Computed values

## LaCo3Pd2 [Cmmm], -3% uniaxial strain along [010]
PBEsol+DMFT results
electronic heat capacity coefficient γ: 159.54 mJ/(mol K²)

## GdNiGa4Ge2 [R-3m, no. 166]
PBEsol+DMFT results
electronic heat capacity coefficient γ: 4.160 mJ/(mol K²)

## VSnS2Te2 [P3m1, no. 156]
PBEsol+DMFT results
electronic heat capacity coefficient γ: 21.024 mJ/(mol K²)

## TiWPtAl3 [Amm2], -1% uniaxial strain along [010]
PBEsol+DMFT results
electronic heat capacity coefficient γ: 3.738 mJ/(mol K²)

## NiAu2Sn4 [C2/m]
PBEsol+DMFT results
electronic heat capacity coefficient γ: 7.364 mJ/(mol K²)

## LaTi2GaC [P4/mmm, no. 123]
PBEsol+DMFT results
electronic heat capacity coefficient γ: 20.695 mJ/(mol K²)

## TiAl2Si2 [P-3m1, no. 164], lattice parameters set to ScAl2Si2 values
PBEsol+DMFT results
electronic heat capacity coefficient γ: 6.855 mJ/(mol K²)

## LaTiSi3 [P63/mmc, no. 194]
PBEsol+DMFT results
electronic heat capacity coefficient γ: 3.050 mJ/(mol K²)

## FePtTe4 [P2/m, no. 10]
PBEsol+DMFT results
electronic heat capacity coefficient γ: 20.706 mJ/(mol K²)

## HfCo4As2(100) surface [P42/mnm, no. 136], t_film = 3.5 Å
PBEsol+DMFT results
electronic heat capacity coefficient γ: 121.31 mJ/(mol K²)

## TaVAl [Imma, no. 74]
PBEsol+DMFT results
electronic heat capacity coefficient γ: 6.618 mJ/(mol K²)

## NbB3 [R-3m, no. 166]
PBEsol+DMFT results
electronic heat capacity coefficient γ: 0.572 mJ/(mol K²)

## V2Pd5Pt [I4/mmm]
PBEsol+DMFT results
electronic heat capacity coefficient γ: 119.44 mJ/(mol K²)

## RhPt2Cu [Pmmm, no. 47], lattice parameters set to CoPt2Cu values
PBEsol+DMFT results
electronic heat capacity coefficient γ: 13.380 mJ/(mol K²)

## Ni3In2Se2 shandite, (11-20) biaxial strain, ε = -1.5%
PBEsol+DMFT results
electronic heat capacity coefficient γ: 10.199 mJ/(mol K²)

## AlCo2Ni [P4/mmm]
PBEsol+DMFT results
electronic heat capacity coefficient γ: 40.84 mJ/(mol K²)